DFT results

Calculations on V4GaC2P (P-6m2) with r2SCAN+D3(BJ)-ATM yield a unit cell volume of 90.49 Å³ and a number of formula units Z of 1.

Calculations on zinc indium nitride (Zn₃InN₃) (Pmn2₁, #31) with r2SCAN meta-GGA yield a volume of the unit cell of 178.9 Å³ and a number of atoms in the cell of 14.

Calculations on SbIr₇ (Fm-3m, #225) with HSE06 hybrid DFT yield a unit cell volume (Z = 4) of 466.8 Å³.

With PBE+U, we obtain for yttrium vanadium oxide (Y₃VO₆) (Cmc2₁, #36) a conventional cell volume of 548.0 Å³ and a number of atoms in the cell of 40.

With r2SCAN meta-GGA, we obtain for SrInO₂(NO₂) (P4bm, #100) a unit cell volume (Z = 2) of 204.0 Å³ and a volume per atom of 14.57 Å³.

Calculations on intermetallic PtNiAl₃ (P3m1, #156) with SevenNet-l3i5 (machine-learned potential) yield a conventional cell volume (Z = 1) of 75.14 Å³.

Calculations on AlBAs₂ (P-3m1, #164) with r2SCAN+rVV10 yield a volume of the conventional unit cell (8 atoms) of 126.8 Å³.

Calculations on Re3Pd5 (Pmm2) with MACE-MPA-0 (machine-learned potential) yield a conventional cell volume (8 atoms) of 119.8 Å³ and a volume per atom of 14.98 Å³.

With vdW-DF3-opt2, we obtain for Co3O4 (Fd-3m) a unit cell volume (Z = 8) of 520.8 Å³.

Calculations on Ga2TeS (R-3m) with DFT (PBE) yield a cell volume (hexagonal axes) of 264.4 Å³ and a number of formula units Z of 3.

Calculations on SrMg2Sb2 (P-3m1) with MACE-MPA-0 (machine-learned potential) yield a volume of the conventional unit cell (Z = 1) of 153.6 Å³.

With SevenNet-0 (machine-learned potential), we obtain for intermetallic Fe₄Pt₃Ag₂ (C2/m, #12) a unit cell volume (18 atoms) of 262.9 Å³.

With DFT (PBE), we obtain for NbMo (Pm-3m) a conventional cell volume of 33.79 Å³ and a number of atoms in the cell of 2.

With r2SCAN meta-GGA, we obtain for Zn₂GeO₃ (C2/c, #15) a volume of the unit cell (48 atoms) of 653.3 Å³ and a volume per atom of 13.61 Å³.

With r2SCAN+SOC, we obtain for In₂SeBr₂Cl₂ (Fmmm, #69) a volume of the unit cell of 914.8 Å³ and a number of formula units Z of 4.

With HSE06 hybrid DFT, we obtain for potassium palladium telluride (K₂PdTe) (Cmcm, #63) a unit-cell volume (16 atoms) of 512.0 Å³.

With r2SCAN meta-GGA, we obtain for scandium manganese phosphide (ScMnP) (P-62m, #189) a cell volume V of 138.2 Å³ and a number of atoms in the cell of 9.

Calculations on cesium rubidium indium chloride (CsRb₂InCl₆) (R3, #146) with PET-OMat-S (machine-learned potential) yield a unit cell volume (hexagonal axes) of 1135 Å³ and a number of formula units Z of 3.

With PW91, we obtain for rock salt ScN (Fm-3m, #225) a volume of the unit cell (Z = 4) of 91.74 Å³.

With r2SCAN+rVV10, we obtain for AgAs15 (P-1) a volume of the unit cell of 774.7 Å³ and a number of formula units Z of 2.

With r2SCAN meta-GGA, we obtain for indium hafnium nitride (In₂Hf₄N₃) (P-3m1, #164) a unit cell volume (Z = 1) of 137.9 Å³.

Calculations on Y₄As₂SbBi (P2/m, #10) with DFT (PBEsol) yield a volume of the conventional unit cell (8 atoms) of 211.7 Å³.

Calculations on AlGaN2 (P-6m2) with vdW-DF-cx yield a volume of the conventional unit cell of 59.97 Å³ and a number of formula units Z of 1.

With r2SCAN meta-GGA, we obtain for lithium vanadium fluoride (LiVF₆) (R-3, #148) a unit cell volume (hexagonal axes, Z = 3) of 288.5 Å³ and a volume per atom of 12.02 Å³.